Computed values

According to PBEsol+DMFT, cubic Ni₇Si (#225) (-2.4% uniaxial strain along [111]) has an electronic specific heat coefficient of 62.160 mJ/(mol K²).
According to PBEsol+DMFT, rhombohedral AgCo (#166) (at 2 GPa) has an electronic specific heat coefficient of 84.32 mJ/(mol K²).
At the PBEsol+DMFT level, cubic GaNi₂Zn (#225) shows an electronic specific heat coefficient of 5.616 mJ/(mol K²).
At the PBEsol+DMFT level, rhombohedral AlFe₃Y₂ (#166) shows an electronic specific heat coefficient of 149.34 mJ/(mol K²).
At the PBEsol+DMFT level, trigonal Al₃Mn₄Ti₂ (#164) shows an electronic specific heat coefficient of 83.025 mJ/(mol K²).
According to PBEsol+DMFT, rhombohedral NiSi₄Ti (#166) has an electronic specific heat coefficient of 5.610 mJ/(mol K²).
According to PBEsol+DMFT, Ta3NbW2Co2 (Pmm2) (on the lattice of Ta3NbW2Ru2) has an electronic specific heat coefficient of 26.968 mJ/(mol K²).
At the PBEsol+DMFT level, VRh8 (I4/mmm) shows an electronic specific heat coefficient of 24.687 mJ/(mol K²).
At the PBEsol+DMFT level, trigonal Au₂Pd₇ (#162) shows an electronic specific heat coefficient of 37.575 mJ/(mol K²).
According to PBEsol+DMFT, W3Mo2 (R-3m) has an electronic specific heat coefficient of 5.840 mJ/(mol K²).
According to PBEsol+DMFT, Fe2SN3 (Pm) has an electronic specific heat coefficient of 34.452 mJ/(mol K²).
At the PBEsol+DMFT level, FeSi-type RhSn shows an electronic specific heat coefficient of 1.176 mJ/(mol K²).
At the PBEsol+DMFT level, cubic PtRu₄Ti (#216) shows an electronic specific heat coefficient of 29.418 mJ/(mol K²).
At the PBEsol+DMFT level, SrCuFeB2 (I-4m2) shows an electronic specific heat coefficient of 11.140 mJ/(mol K²).
According to PBEsol+DMFT, tetragonal CMn₂ (#140) has an electronic specific heat coefficient of 16.179 mJ/(mol K²).
At the PBEsol+DMFT level, rhombohedral O₈Pd₃ (#148) (on the lattice of Ni3O8) shows an electronic specific heat coefficient of 23.06 mJ/(mol K²).
At the PBEsol+DMFT level, Fe2C (I4/mcm) (at 12 GPa) shows an electronic specific heat coefficient of 29.205 mJ/(mol K²).
At the PBEsol+DMFT level, cubic Ir₇Ru (#225) shows an electronic specific heat coefficient of 16.952 mJ/(mol K²).
At the PBEsol+DMFT level, cubic NbPt₃ (#221) shows an electronic specific heat coefficient of 17.696 mJ/(mol K²).
According to PBEsol+DMFT, tetragonal AgBRh₄Sc₂Zn (#107) has an electronic specific heat coefficient of 3.582 mJ/(mol K²).
According to PBEsol+DMFT, trigonal S₃SeSnV (#156) (on the lattice of SnTaS3Se) has an electronic specific heat coefficient of 49.518 mJ/(mol K²).
At the PBEsol+DMFT level, Hf4Mn (I4/m) shows an electronic specific heat coefficient of 11.685 mJ/(mol K²).
According to PBEsol+DMFT, HfNb2 (P-6m2) has an electronic specific heat coefficient of 8.937 mJ/(mol K²).
At the PBEsol+DMFT level, rhombohedral CuO₃Y (#167) shows an electronic specific heat coefficient of 4.230 mJ/(mol K²).
At the PBEsol+DMFT level, orthorhombic FeV₅ (#65) shows an electronic specific heat coefficient of 17.718 mJ/(mol K²).
At the PBEsol+DMFT level, monoclinic Co₂NiRu₂ (#10) (-3% biaxial strain in the (001) plane) shows an electronic specific heat coefficient of 55.05 mJ/(mol K²).
According to PBEsol+DMFT, trigonal CoCuP₄W₂ (#164) has an electronic specific heat coefficient of 8.472 mJ/(mol K²).
At the PBEsol+DMFT level, tetragonal BCFeHf (#129) (+4.5% biaxial strain in the (001) plane, other dimensions held) (remark: not the ground state) shows an electronic specific heat coefficient of 17.788 mJ/(mol K²).
According to PBEsol+DMFT, cubic RuSn₂ (#225) has an electronic specific heat coefficient of 6.600 mJ/(mol K²).
At the PBEsol+DMFT level, tetragonal S₄TiV (#109) shows an electronic specific heat coefficient of 12.282 mJ/(mol K²).
At the PBEsol+DMFT level, NiZnAs (P4/nmm) shows an electronic specific heat coefficient of 3.438 mJ/(mol K²).
According to PBEsol+DMFT, orthorhombic NbW₃ (#63) has an electronic specific heat coefficient of 3.696 mJ/(mol K²).